compound  symmetry  system  functional  remark  result
Ca2Pd9Ge3  C2/c  (10-1) surface  r²SCAN  on (10−1), S next to Ca and Pd, H to Pd  DFT-r2SCAN reaction barrier for H2S dissociation from the adsorbed molecular precursor 0.15 eV; DFT-r2SCAN energy of side-by-side H2S dissociation products -1.79 eV; transition-state (TS) energy for H2S splitting at the r2SCAN level -0.637 eV
BiPd2Te2  P63/mmc  (0001) surface  r²SCAN  on (0001), next to Te  DFT-r2SCAN reaction barrier for H2S dissociation from the adsorbed molecular precursor 1.21 eV; activation barrier E_a for dissociative adsorption of H2S(g) calculated with the r2SCAN functional 1.13 eV; DFT-r2SCAN energy of side-by-side H2S dissociation products 1.08 eV; transition-state (TS) energy for H2S splitting at the r2SCAN level 1.129 eV